1. Ti3Si (space group I4/mmm): WC cell volume V (8 atoms) 122.2 Å³
2. L12 Pt₃Sn: PBEsol conventional cell volume 64.31 Å³, number of formula units Z 1
3. PdNiAgIn₂ (space group P3m1, trigonal): LDA unit cell volume 85.85 Å³, number of atoms in the cell 5
4. Hf4CoAg (space group P4/mmm): PBEsol cell volume 110.8 Å³, number of atoms in the cell 6
5. trimanganese carbide (Mn₃C) (space group Pnma, orthorhombic): r2SCAN volume of the unit cell (Z = 4) 171.7 Å³
6. In₂GaAlS₆ (space group P-6m2, hexagonal): PBE volume of the conventional unit cell (10 atoms) 215.0 Å³, volume per atom 21.50 Å³
7. TlBi₃V₂O₁₀ (space group P1, triclinic): r2SCAN unit-cell volume (16 atoms) 259.4 Å³
8. SiN (space group Pnnm): PBEsol conventional cell volume 100.5 Å³, number of atoms in the cell 8
9. Ba3CaH8 (space group Pm-3m): PET-MAD-S 1.6+D3(BJ) (machine-learned potential) unit cell volume 220.4 Å³, number of formula units Z 1
10. CuAu-I ordered InGaAs2 (space group P-4m2): revPBE+D3(BJ) unit cell volume 101.3 Å³, number of formula units Z 1
11. CaYZn₂Ga₄ (space group Amm2, orthorhombic): PBEsol unit cell volume (Z = 2) 296.2 Å³
12. AgIn5Sb (space group I4mm): PET-OMat-S (machine-learned potential) cell volume (14 atoms) 366.3 Å³
13. Hf2SiGe (space group Amm2): LAK unit-cell volume (8 atoms) 142.9 Å³, volume per atom 17.86 Å³
14. EuIrSn₂ (space group Cmcm, orthorhombic): CHGNet 0.3.0 (machine-learned potential) unit cell volume (Z = 4) 385.0 Å³
15. NaSnP (space group P6₃mc, hexagonal): PBE+D3(BJ) volume of the unit cell (6 atoms) 147.8 Å³
16. ZrMoO₅ (space group I4/mmm, tetragonal): r2SCAN+rVV10 cell volume V (28 atoms) 394.5 Å³
17. Zn₃O₄ (space group Fd-3m, cubic): PBE+U cell volume V 619.0 Å³, number of atoms in the cell 56
18. Au₂RuBr₆ (space group C2/c, monoclinic): r2SCAN+rVV10 cell volume 1009 Å³, number of atoms in the cell 36, volume per atom 28.04 Å³
19. ZrSiO4 (space group Cm): r2SCAN unit-cell volume 280.3 Å³, number of atoms in the cell 12, volume per atom 23.36 Å³
20. GeSi (space group R-3m, rhombohedral): r2SCAN unit-cell volume (hexagonal axes) 514.8 Å³, number of formula units Z 12, volume per atom 21.45 Å³
21. Pb3HfSn2S9 (space group Cmmm): PBEsol unit cell volume (30 atoms) 743.7 Å³, volume per atom 24.79 Å³
22. La₃Pd₄Au₂ (space group C2/m, monoclinic): r2SCAN volume of the unit cell (Z = 2) 414.0 Å³, volume per atom 23.00 Å³
23. Mg₂ScSbN₄ (space group P2/c, monoclinic): r2SCAN+rVV10 conventional cell volume (16 atoms) 172.5 Å³
24. PrAgAsP (space group Pnma, orthorhombic): r2SCAN+rVV10 conventional cell volume 339.4 Å³, number of formula units Z 4
25. Mg5SeS4 (space group C2/m): r2SCAN unit cell volume 363.6 Å³, number of formula units Z 2
26. LiTiRhGe (space group F-43m, cubic): revPBE0 volume of the unit cell 217.6 Å³, number of atoms in the cell 16, volume per atom 13.60 Å³
27. Pd7AlGe2 (space group I4/mmm): PBEsol volume of the unit cell 306.7 Å³, number of atoms in the cell 20
28. Sc₆Se₂S₃ (space group C2/m, monoclinic): PBEsol unit-cell volume (22 atoms) 421.7 Å³
29. DyOs₃B₂ (space group P6/mmm, hexagonal): r2SCAN unit cell volume 79.68 Å³, number of atoms in the cell 6
30. Ni₅Sb₂ (space group C2/m, monoclinic): r2SCAN conventional cell volume 372.1 Å³, number of formula units Z 4
31. CaZn₂GaSi (space group I-4m2, tetragonal): r2SCAN volume of the conventional unit cell 182.2 Å³, number of atoms in the cell 10
32. zinc tin diarsenide (ZnSnAs₂) (space group R3m, rhombohedral): PBE volume of the unit cell (hexagonal axes) 314.4 Å³, number of atoms in the cell 12